DFT-PBEsol predicts that VCs<sub>2</sub>F<sub>2</sub>Br<sub>4</sub> (I4/mmm, #139) has a cell volume (Z = 2) of 574.3 Å³.
r2SCAN+rVV10 predicts that PbCaBr<sub>4</sub> (C2/m, #12) has a cell volume of 404.5 Å³ and a number of atoms in the cell of 12.
RPBE gives antimony selenide iodide (SbSeI) (Pnma, #62) (remark: it relaxed far from the starting structure) a cell volume (12 atoms) of 613.7 Å³ and a volume per atom of 51.14 Å³.
PET-OMat-S (machine-learned potential) gives CuZrSi (Pnma, #62) a cell volume (12 atoms) of 186.6 Å³.
PBE+D3(BJ) gives GaInSSe (P-6m2, #187) a cell volume of 202.3 Å³ and a number of formula units Z of 2.
SevenNet-l3i5+D3(BJ) (machine-learned potential) predicts that ScCsSe<sub>2</sub> (C2/c, #15) has a cell volume (16 atoms) of 614.4 Å³.
DFT-r2SCAN gives K3TlS2 (Pn-3m) a cell volume of 399.4 Å³, a number of atoms in the cell of 12 and a volume per atom of 33.28 Å³.
HSE06+D3 gives BiLaO<sub>2</sub>Se (Cmcm, #63) a cell volume of 368.2 Å³, a number of atoms in the cell of 20 and a volume per atom of 18.41 Å³.